Computed values

Crystal & Space group & System & Theory & Remark & Result \\
\hline
HgIn$_{4}$As$_{4}$Se & R3m & (11$\bar{2}$0)-oriented surface, 8.6-Å-thick slab & HISS & doubtful: it includes the strain energy of another functional's geometry & E$_{surf}$ 0.51 J m⁻² \\
wurtzite CdS & P63mc & -2.25% uniaxial strain along [1-100] & PET-OMAD-S (machine-learned potential) & - & E(ε) − E(0) 1.827 meV atom⁻¹; axial stress under uniaxial loading (tensile positive) -1.029 GPa \\
Ca$_{2}$Zn$_{2}$In & C2/m & - & r²SCAN & - & Im ε$_{inter}$ at ħω = 0.5 eV 82; Im ε$_{inter}$ at ħω = 0.75 eV 55; Im ε$_{inter}$ at ħω = 1 eV 31; Im ε$_{inter}$ at ħω = 1.25 eV 25; Im ε$_{inter}$ at ħω = 1.5 eV 22; Im ε$_{inter}$ at ħω = 2 eV 14 \\
NaAlSe$_{2}$ & I$\bar{4}$2d & - & PET-OMAD-S (machine-learned potential) & - & lowest ω$_{opt}$(Γ) (< 0 if imaginary) 54.02 cm⁻¹ \\
Cd$_{8}$S$_{2}$Se$_{5}$Te & Cm & neutral Se vacancy (site 5 of 5), 32-atom simulation cell, with respect to the elemental phases & LDA & doubtful: it includes the strain energy of another functional's geometry & E$_{form}$ 3.14 eV \\
Zr$_{3}$SnN$_{2}$ & P6$_{3}$/mmc & - & r²SCAN & - & C11 315 GPa; C12 101 GPa; C13 119 GPa; C33 295 GPa; C44 110 GPa \\
AgBiOS & Pcca & - & r²SCAN & - & energy separation between the two highest valence bands 0.12 eV \\
Cu$_{2}$PdCl$_{4}$ & I4/m & - & r²SCAN & - & atomic volume 22.7 A^3/atom \\
Ti$_{4}$PdZn & P4/mmm & (102)-oriented surface & r²SCAN & - & work function φ 4.02 eV \\
3C-carborundum & F$\bar{4}$3m & Ni-for-C substitution & HSE & - & E$_{ZPL}$ (hole capture, initial charge +1) 1.72 eV; reorganization energy for hole capture by the q = +1 defect 0.75 eV; ⟨ħω⟩ (h⁺ capture, initial q = +1) 49 meV; classical hole capture barrier (q = +1) 0.31 eV; peak emission energy E$_{em}$ for hole capture at charge +1 (if radiative) 0.97 eV; PL FWHM (300 K, hole capture, initial charge +1) 0.53 eV \\
Ba$_{8}$SbAs$_{3}$Br$_{4}$ & R$\bar{3}$m & - & r2SCAN+rVV10 & - & atomic volume 39.0 A^3/atom \\
Chevrel phase HoMo$_{6}$Se$_{8}$ & - & - & r²SCAN & - & Im ε$_{inter}$ at ħω = 0.5 eV 8.5; Im ε$_{inter}$ at ħω = 0.75 eV 4.0; Im ε$_{inter}$ at ħω = 1 eV 2.3; Im ε$_{inter}$ at ħω = 1.25 eV 2.8; Im ε$_{inter}$ at ħω = 1.5 eV 5.3; Im ε$_{inter}$ at ħω = 2 eV 12 \\